Sn3NiY in Pbcm
functional: r2SCAN+DMFT at 600 K with a fixed double counting
magnetic-ion contribution to the states at the poorer edge of the DMFT gap (0 if there is no gap or a wide band sets it): 0.00 %

Co2Sr4BaN4 in P4/ncc
functional: DFT-r2SCAN
atomic volume: 21.8 Å³/atom

AlMn8Nb2Ta in P3m1
functional: DFT-r2SCAN
magnetic moment per atom: 0.00 μB/atom

rhombohedral YOF in R-3m, electrons
functional: r2SCAN with spin–orbit coupling
thermoelectric power (TEP) at 300 K with doping of 1e+18 per cubic centimetre: -665 μV K⁻¹
thermoelectric power (TEP) at 300 K with doping of 1e+19 per cubic centimetre: -466 μV K⁻¹
thermoelectric power (TEP) at 300 K with doping of 1e+20 per cubic centimetre: -268 μV K⁻¹
thermoelectric power (TEP) at 300 K with doping of 1e+21 per cubic centimetre: -81 μV K⁻¹

PbBi6O12 in P-1
functional: Boltzmann equation in r2SCAN
wave-like tunneling fraction of the lattice thermal conductivity at 300 K from the Boltzmann transport equation with r2SCAN: 46.59 %
κL anisotropy (max/min) at 300 K from the r²SCAN phonon BTE: 1.29
r2SCAN BTE phonon thermal conductivity κph in the direction of poorest heat conduction at 300 K: 0.95 W/(m K)
mean relative phonon linewidth at 300 K (BTE, r2SCAN): 5.43 %
directionally averaged lattice contribution to the thermal conductivity at 300 K (DFT, r2SCAN): 1.05 W/(m K)

P4/mmm TaRu(101) on P41212 TeO2(101)
functional: r2SCAN+rVV10
remark: this method failed a lab check: work of separation
ideal work of separation: 3.72 J/m2

C24H16Cl4Hg2N6 in P-1
functional: r2SCAN+rVV10
mean Bader atomic volume of mercury: 22.1 Å^3
mean Bader atomic volume of carbon: 10.0 Å^3
mean Bader atomic volume of nitrogen: 13.8 Å^3
mean Bader atomic volume of hydrogen: 6.2 Å^3
mean Bader atomic volume of chlorine: 32.5 Å^3

Rb2KCeCl6 in P21/c
functional: r2SCAN+U
formation energy relative to the convex hull: 19 meV per atom
volumetric mass density: 2.72 g/cm3

TiMnAgS4 in Imma
functional: DFT-r2SCAN
remark: has imaginary modes; may be too low, without LO-TO splitting
upper limit of the phonon spectrum: 376 cm-1

CoS in P-3m1, Fe substituting for Co, 1 in 18
functional: BLYP
density of states N(E) averaged over approximately EF ± 0.4 eV: 0.790 states/eV per atom

Eu2LiSi3 in C2/m
functional: DFT-r2SCAN
magnetic moment per atom: 0.00 μB/atom

Na4H2O2BrCl in Pm
functional: DFT-r2SCAN
remark: without LO-TO splitting
maximum zone-center phonon frequency (no LO-TO splitting): 3772 cm-1

Cu3AgCo3 in Imm2
functional: PBEsol+DMFT
long-time d-shell moment in the paramagnet (maximum over sites): 1.216 Bohr magnetons
largest instantaneous d-shell moment m_inst: 1.683 Bohr magnetons
quasiparticle mass enhancement: 3.033

ZnWO4 (zinc tungsten oxide) in C2/c
functional: r2SCAN+rVV10
elastic stiffness constant C46: -2.2 GPa

Sn2In2CsBr7 in Imm2
functional: r2SCAN+rVV10
cesium electric field gradient (Vzz): -4.29 ×10²¹ V/m²
EFG asymmetry parameter η at the Cs site: 0.49
magnitude of the Cs quadrupole coupling constant: 0.356 MHz
highest nuclear quadrupole resonance frequency of cesium: 0.074 MHz
indium electric field gradient (Vzz): -4.41 ×10²¹ V/m²
EFG asymmetry parameter η at the In site: 0.68

NiCo10Fe in Pmm2
functional: PET-OMat-S (machine-learned potential)
lowest q = 0 optical phonon frequency ν_opt (minus sign if imaginary): 72.45 cm-1

Cu2NiAsS4 in I-42m, Ag substituting for Cu, 1 in 8
functional: optB88-vdW
density of states N(E) averaged over approximately EF ± 0.4 eV: 0.567 states/eV per atom

ZnSb2O6 (zinc antimonate) in P-31m
functional: DFT-r2SCAN
energy separation ΔE to the next valence band: 0.18 eV

α-Zr2N2S
functional: HSE06 with spin–orbit coupling
undoped thermopower S at 900 K with relaxation time inversely proportional to the DOS: 53 μV K⁻¹

C24H16Cl4I2N4O4Ru2 in P-1
functional: r2SCAN+rVV10
atomic volume: 13.3 Å³/atom

MnMoS4 (manganese tetrathiomolybdate) in Cmm2
functional: r2SCAN+rVV10
remark: elastically unstable
elastic stiffness constant C11: 182 GPa
elastic stiffness constant C12: 19.2 GPa
elastic stiffness constant C13: 27.3 GPa
elastic stiffness constant C22: 42.2 GPa
elastic stiffness constant C23: 9.5 GPa
elastic stiffness constant C33: 154 GPa

Cu2Y in Imma
functional: DFT-r2SCAN
imaginary part of the dielectric constant due to interband transitions at 3 eV: 10
imaginary part of the dielectric constant due to interband transitions at 5 eV: 5.1

Fe2MnCl8 in C2/m
functional: r2SCAN+U+rVV10
theoretical bandgap: 2.12 eV

Cu2MgMnS4 in I-42m
functional: DFT-HSE06
theoretical bandgap: 0.00 eV

GaNaP in C2/m
functional: DFT-HSE06
theoretical bandgap: 1.07 eV

Sc2Hf14Ga5C10Br in P-6m2
functional: DFT-r2SCAN
atomic volume: 15.3 Å³/atom

Sn2NiMgLa (100) surface in P4/nmm, top layer Sn2NiMgLa, then Sn2NiMgLa
functional: DFT-r2SCAN
displacement of surface lanthanum atoms away from the middle of the slab: -0.21 Å
displacement of surface magnesium atoms away from the middle of the slab: 0.06 Å
displacement of surface nickel atoms away from the middle of the slab: -0.18 Å
displacement of surface tin atoms away from the middle of the slab: 0.14 Å

SnSrS3 in Pnma, point defect Vac_S, site 4c at 0.35 0.25 0.5, in the growth that favours it most
functional: r2SCAN with HSE06 band edges
E_form at the VBM (q = +2): -0.96 eV
E_form at the VBM (q = 0): 1.47 eV

NiPtTa4 (101) surface in P4/mcc, 3.9 Å film
functional: WC
workfunction: 4.01 eV

BiEu3Pb4O14 in R-3m
functional: DFT-r2SCAN
modulus of the Eu atomic spin moment with SO coupling: 5.98 Bohr magnetons
net spin moment with SOC: 17.93 μB per formula unit

hexagonal La(0001) on a tetragonal WSi2(001) substrate, lattice match 2
functional: r2SCAN+rVV10
ideal work of separation: 3.50 J/m2
minimum interfacial distance: 2.90 Å
CPD: -1.24 eV

Mn15ReN16 in Im-3m
functional: DFT-r2SCAN
theoretical bandgap: 0.00 eV